Simulation summary

| Formula | Symmetry | Functional | Remark | Result |
|---|---|---|---|---|
| In5Ga2N7 | R3m, no. 160 | DFT-PBEsol | - | unit cell volume (hexagonal axes, Z = 3) 601.0 Å³; volume per atom 14.31 Å³ |
| Hf2S | P63/mmc | HSE12 | - | unit-cell volume 116.2 Å³; number of atoms in the cell 6 |
| Ga3AlN4 | R3m, no. 160 | DFT-PBE | - | unit-cell volume (hexagonal axes) 278.9 Å³; number of formula units Z 3 |
| UAsP | P4/nmm, no. 129 | DFT-r2SCAN | - | unit cell volume 122.7 Å³; number of formula units Z 2 |
| CrHfNSe2 | P-1, no. 2 | r2SCAN+rVV10 | - | unit cell volume (30 atoms) 516.0 Å³ |
| ilmenite-type LiNbO3 | R-3 | DFT-PBE | - | conventional cell volume (hexagonal axes) 343.5 Å³; number of formula units Z 6 |
| InAlO3 | Cmc21 | r2SCAN+D3(BJ) | - | unit-cell volume (Z = 4) 241.6 Å³ |
| CaPdP | Pmc21, no. 26 | DFT-r2SCAN | - | unit cell volume 237.7 Å³; number of atoms in the cell 12 |
| TiGeO4 | Cmmm, no. 65 | r2SCAN+rVV10 | - | volume of the conventional unit cell 117.8 Å³; number of formula units Z 2 |
| LaRu2AsP | I4mm | SevenNet-0 (machine-learned potential) | - | volume of the unit cell 187.2 Å³; number of atoms in the cell 10; volume per atom 18.72 Å³ |
| Sr2Rh4AgSb3 | P-4m2, no. 115 | DFT-r2SCAN | - | unit-cell volume (Z = 1) 215.4 Å³; volume per atom 21.54 Å³ |
| Na2MoF6 | P-31m | DFT-r2SCAN | - | cell volume (Z = 1) 119.3 Å³; volume per atom 13.25 Å³ |
| MnFe2CuTe4 | P-42m, no. 111 | DFT-PBEsol | not the ground state | unit-cell volume 175.4 Å³; number of formula units Z 1; volume per atom 21.92 Å³ |
| Ta2FeB2 | P4/mbm, no. 127 | DFT-r2SCAN | - | cell volume 112.6 Å³; number of formula units Z 2 |
| Mg3InN | Pm-3m, no. 221 | DFT-PBEsol | - | unit-cell volume (Z = 1) 82.50 Å³ |
| Mg2Rh | I4/mmm, no. 139 | DFT-r2SCAN | - | unit cell volume (6 atoms) 101.3 Å³ |